a-SiO2/largely crystalline HfO2 stack with a dipole layer of 50% C/50% Gd oxide; r²SCAN (remark: a learned potential made the glass); ΔV_th: -0.530 V; extra thickness: 3.189 Å; energy relative to the crystalline oxide, normalised per cation: -0.198 eV
amorphous SiO2/largely crystalline HfO2 with an oxide layer of 75% Ge and 25% Ta; r²SCAN (remark: a learned potential made the glass); ΔV_th: -0.209 V; extra thickness: 2.916 Å; energy relative to the crystalline oxide, normalised per cation: 0.336 eV
a-SiO2/largely crystalline HfO2 stack with a dipole layer of 75% Ca/25% In oxide; r²SCAN (remark: a learned potential made the glass); ΔV_th: -0.703 V; extra thickness: 2.115 Å; energy relative to the crystalline oxide, normalised per cation: -0.408 eV
a-SiO2/largely crystalline HfO2 with a layer of (Al,Dy)O_x, Al:Dy = 50:50, at 3.6×10¹⁴ cations/cm²; r²SCAN (remark: a learned potential made the glass; this method failed its lab check); ΔV_th: -0.112 V; extra thickness: 1.168 Å; energy relative to the crystalline oxide, normalised per cation: 0.138 eV